According to r2SCAN, Ta₅Nb₄W (P4/mmm) has an interband ε2 (3 eV) of 18 and an interband ε2 (5 eV) of 23.
According to r2SCAN, TbAuGe (P6₃mc) has an interband ε2 (3 eV) of 12 and an interband ε2 (5 eV) of 9.0.
According to r2SCAN, skutterudite RhAs₃ has an interband ε2 (3 eV) of 27 and an interband ε2 (5 eV) of 12.
At the r2SCAN level, HfCoCuIn (F4̄3m) shows an interband ε2 (3 eV) of 12 and an interband ε2 (5 eV) of 12.
According to r2SCAN, Ca3Ni7In2 (R-3m) has an interband ε2 (0.5 eV) of 99, an interband ε2 (0.75 eV) of 55, an interband ε2 (1 eV) of 42, an interband ε2 (1.25 eV) of 27, an interband ε2 (1.5 eV) of 21 and an interband ε2 (2 eV) of 14.
At the r2SCAN level, BaPdSn4 (Cmcm) shows an interband ε2 (0.5 eV) of 98, an interband ε2 (0.75 eV) of 65, an interband ε2 (1 eV) of 43, an interband ε2 (1.25 eV) of 35, an interband ε2 (1.5 eV) of 32 and an interband ε2 (2 eV) of 18.
At the r2SCAN level, Zr₂Pd₉Sb (P4/mmm) shows an interband ε2 (3 eV) of 16 and an interband ε2 (5 eV) of 8.3.
According to r2SCAN, Sc₃Au₂Zn₄ (C2/m) has an interband ε2 (0.5 eV) of 64, an interband ε2 (0.75 eV) of 55, an interband ε2 (1 eV) of 34, an interband ε2 (1.25 eV) of 21, an interband ε2 (1.5 eV) of 17 and an interband ε2 (2 eV) of 13.
According to r2SCAN, Mg₃InGa₂ (P4/mmm) has an interband ε2 (3 eV) of 10 and an interband ε2 (5 eV) of 1.7.
At the r2SCAN level, LaYAuZn (F-43m) shows an interband ε2 (3 eV) of 7.4 and an interband ε2 (5 eV) of 7.4.
According to r2SCAN, Dy₃InC (Pm3̄m) has an interband ε2 (0.5 eV) of 26, an interband ε2 (0.75 eV) of 19, an interband ε2 (1 eV) of 16, an interband ε2 (1.25 eV) of 15, an interband ε2 (1.5 eV) of 15 and an interband ε2 (2 eV) of 16.
At the r2SCAN level, Sc₃Cu₃GeSi₂ (P6̄2m) shows an interband ε2 (3 eV) of 17 and an interband ε2 (5 eV) of 8.9.
According to r2SCAN, YInSn₂ (I4/mmm) has an interband ε2 (0.5 eV) of 67, an interband ε2 (0.75 eV) of 54, an interband ε2 (1 eV) of 51, an interband ε2 (1.25 eV) of 47, an interband ε2 (1.5 eV) of 41 and an interband ε2 (2 eV) of 39.
At the r2SCAN level, CaInSn₄ (Cmmm) shows an interband ε2 (3 eV) of 12 and an interband ε2 (5 eV) of 2.8.
At the r2SCAN level, Pd₁₄AgBi (P4/mmm) shows an interband ε2 (0.5 eV) of 136, an interband ε2 (0.75 eV) of 76, an interband ε2 (1 eV) of 50, an interband ε2 (1.25 eV) of 39, an interband ε2 (1.5 eV) of 31 and an interband ε2 (2 eV) of 19.
According to r2SCAN+rVV10, AuBiSb (C2) has an interband ε2 (3 eV) of 15 and an interband ε2 (5 eV) of 6.1.